First-principles data

RbTlO2 in R-3m by r2SCAN+rVV10 → total magnetic moment 0.00 μB/formula unit
Ca2FeTaO6 in P21/c by r2SCAN+U → net magnetic moment per f.u. 0.00 Bohr magnetons
RbRu2GeAs in I4mm by DFT-r2SCAN → net moment 0.00 μB/formula unit
Sr2CoVAsO3 in P4/nmm by DFT-r2SCAN (remark: the magnetic order is undecided) → net moment per formula unit 0.00 μB
quaternary Heusler MnCoNiSn by LDA+SOC → net magnetic moment per f.u. 4.62 Bohr magnetons
CaVNiSb2 in F222 by mBEEF (remark: another spin order may be lower) → net moment 1.90 μB/formula unit
VPtTe4 in C2/m by PBE+D3(BJ) → total spin moment 1.49 μB per formula unit
CoB in P213 by DFT-PBE → magnetic moment per formula unit 0.00 μB
Pu2Pt in Pnma by PBEsol+SOC → magnetic moment 10.49 μB per formula unit
SeBr2Cl2 in I-42m by r2SCAN+rVV10 → magnetic moment per formula unit 0.00 μB
Fe5Cd in Cmmm by DFT-PBEsol (remark: another spin order may be lower) → total magnetic moment 11.94 μB per formula unit
CoZnPF in P21/c by r2SCAN+rVV10 (remark: the magnetic order is undecided) → magnetic moment per formula unit 0.17 μB
FePtNi2 in Pmm2 by DFT (LDA) (remark: another spin order may be lower) → total magnetic moment 4.64 μB per formula unit
KFe3O5 in R32 by r2SCAN+U → magnetic moment 0.00 μB per formula unit
Ta2Os in C2/m by DFT-PBE → total magnetic moment 0.00 μB per formula unit
CaMoAs2 in P63/mmc by DFT-r2SCAN → magnetic moment 0.00 μB/formula unit